Simulation summary

Formula	Space group	Functional	Plasma frequency [eV]	Rms Fermi velocity [×10⁵ m/s]	Resistivity times mean free path [×10⁻¹⁶ Ω m²]	Lowest plasma frequency [eV]	Highest plasma frequency [eV]	Resistivity times mean free path along best axis [×10⁻¹⁶ Ω m²]
Ba2 Ga4 Ge1 Zn3	#115	DFT-r2SCAN	4.11	6.32	20.0	2.35	4.75	15.2
SrCa4Pd2	P21/m	DFT-r2SCAN	2.41	3.69	33.7	2.34	2.54	31.3
Ge1 Ta2 V3	#166	DFT-r2SCAN	3.14	2.60	14.0	3.09	3.22	13.7
Ag6 Ca1 Ge2	#123	DFT-r2SCAN	5.45	8.48	15.0	5.32	5.70	14.0
Ag2 Al3 Ba1	#12	DFT-r2SCAN	3.93	6.27	22.6	2.30	5.34	13.0
Mn1 N1 Ni2 Zn1	#123	DFT-r2SCAN	3.11	3.02	17.0	2.85	3.23	15.9
Pd7 Sn2 Zr1	#139	DFT-r2SCAN	3.99	6.10	20.2	3.64	4.15	18.3
In1 Si2 Sr2	#127	DFT-r2SCAN	3.39	5.73	26.6	2.58	3.72	25.1